orthorhombic Y$_3$Sn$_7$ [Cmmm] by DFT-PBEsol → cell volume (20 atoms) 501.7 Å³
rhombohedral KLaO$_2$ [R-3m] by PET-OMat-S+D3(BJ) (machine-learned potential) → unit cell volume (hexagonal axes, Z = 3) 220.7 Å³
monoclinic Na$_2$B$_2$Se$_7$ [C2/c] by DFT-r2SCAN → conventional cell volume (44 atoms) 1057 Å³
tetragonal Mg$_2$Sc$_2$Ag$_3$Zn [P-4m2] by HSE12s → volume of the unit cell 152.8 Å³, number of formula units Z 1
211 MAX phase Zr$_2$AlC by PET-OMAD-S (machine-learned potential) → volume of the unit cell 135.2 Å³, number of formula units Z 2
monoclinic TlCa$_2$Cl$_5$ [P2$_1$/c] by r2SCAN+rVV10 → unit-cell volume (32 atoms) 789.8 Å³
theta-alumina by rigid-ion Morse (force field) → unit cell volume 178.7 Å³, number of formula units Z 4
trigonal B$_2$NP [P3m1] by DFT-r2SCAN → volume of the unit cell (Z = 1) 35.14 Å³
K3ErO3 [C2/m] by DFT-r2SCAN → unit cell volume 589.4 Å³, number of atoms in the cell 28, volume per atom 21.05 Å³
monoclinic Pt$_3$SnO$_8$ [P2$_1$/c] by r2SCANh → cell volume 262.6 Å³, number of formula units Z 2
tetragonal YTOS [I4/mmm] by DFT-r2SCAN → unit cell volume 326.3 Å³, number of formula units Z 2
tetragonal SrIr$_2$In$_2$ [I4/mmm] by PET-OMat-S (machine-learned potential) → unit cell volume (10 atoms) 230.0 Å³, volume per atom 23.00 Å³
trigonal LiLuO$_2$ [P3m1] by DFT-r2SCAN → unit cell volume (Z = 1) 49.60 Å³
tetragonal LaGa$_6$Zn [P4/mmm] by WC → unit cell volume (Z = 1) 154.4 Å³
tetragonal BaCa$_3$Mg$_4$P$_4$H$_4$ [I4mm] by PET-OMat-S (machine-learned potential) → unit cell volume 602.6 Å³, number of formula units Z 2
orthorhombic AuIn$_4$ [Ccce] by PET-MAD-S 1.6 (machine-learned potential) → unit cell volume 491.4 Å³, number of formula units Z 4